Computed values

We ran r²SCAN's bands fitted to HSE06's (with spin-orbit coupling) on hexagonal perovskite BaNiO3 and found that its E_CBM − E_VBM of the bands used (HSE06+SOC) is 3.20 eV.
When Cd3Te2S (#9) (temperature: 600, bands: hse06, carriers: electrons, doping: 19) is calculated with r²SCAN's bands fitted to HSE06's (with spin-orbit coupling), the E_CBM − E_VBM of the bands used (HSE06+SOC) is 1.30 eV.
When LiAgSn2Si3As6 (#23) (temperature: 300, bands: hse06, carriers: holes, doping: 19) is calculated with r²SCAN's bands fitted to HSE06's (with spin-orbit coupling), the E_CBM − E_VBM of the bands used (HSE06+SOC) is 0.81 eV.
When orthorhombic SnSe (#62) is calculated with r²SCAN's bands fitted to HSE06's (with spin-orbit coupling), the E_CBM − E_VBM of the bands used (HSE06+SOC) is 1.01 eV.
When AgAuGaAlTe4 (#82) (temperature: 600, bands: hse06, carriers: holes, doping: 19) is calculated with r²SCAN's bands fitted to HSE06's (with spin-orbit coupling), the E_CBM − E_VBM of the bands used (HSE06+SOC) is 1.03 eV.
We ran r²SCAN's bands fitted to HSE06's (with spin-orbit coupling) on LiHgI3 (#36) and found that its E_CBM − E_VBM of the bands used (HSE06+SOC) is 2.36 eV.
When CdZn4Se4S (#44) is calculated with r²SCAN's bands fitted to HSE06's (with spin-orbit coupling), the E_CBM − E_VBM of the bands used (HSE06+SOC) is 2.20 eV.
We ran r²SCAN's bands fitted to HSE06's (with spin-orbit coupling) on Al2BiSb (#122) and found that its E_CBM − E_VBM of the bands used (HSE06+SOC) is 0.86 eV.